Simulation summary

Calculations on holes in monoclinic Ti(AsO₄)F (#15) with HSE06 + spin-orbit coupling yield a Seebeck coefficient at 600 K (doping 1e+18 per cm³) of 744 μV/K, a Seebeck coefficient at 600 K (doping 1e+19 per cm³) of 546 μV/K, a Seebeck coefficient at 600 K (doping 1e+20 per cm³) of 350 μV/K and a Seebeck coefficient at 600 K (doping 1e+21 per cm³) of 171 μV/K.
Calculations on triclinic C₁₈H₂₂N₄O₆ (#2) with r²SCAN+rVV10 yield a mean Bader basin volume (C) of 8.5 Å³, a mean Bader basin volume (H) of 5.1 Å³, a mean Bader basin volume (O) of 17.3 Å³ and a mean Bader basin volume (N) of 15.1 Å³.